DFT results

PET-OMAD-S (machine-learned potential) gives Cd4SSe3 (P-43m) a unit-cell volume of 218.1 Å³ and a number of formula units Z of 1.
SevenNet-0 (machine-learned potential) gives TiPtPd2 (Cmcm, No. 63) a cell volume V (16 atoms) of 244.6 Å³ and a volume per atom of 15.29 Å³.
EAM (force field) gives Ni2Cu3Ag3 (P-6m2, No. 187) a unit-cell volume of 119.4 Å³, a number of formula units Z of 1 and a volume per atom of 14.92 Å³.
r2SCAN+rVV10 predicts that C7H15ClN2O (P2_1, No. 4) has a unit cell volume of 467.0 Å³ and a number of atoms in the cell of 52.
r2SCAN+D3(BJ) predicts that CuCl3 (C2/m) has a unit cell volume of 346.4 Å³ and a number of formula units Z of 4.
r2SCAN gives BaZnGa2Mg (I-4m2, No. 119) a volume of the conventional unit cell of 237.0 Å³ and a number of atoms in the cell of 10.
PBE predicts that RbO3Cl (R3m) has a unit cell volume (hexagonal axes, 15 atoms) of 293.9 Å³ and a volume per atom of 19.59 Å³.
PBEsol gives CdZn3S4 (Pmn21) a unit-cell volume of 328.0 Å³, a number of formula units Z of 2 and a volume per atom of 20.50 Å³.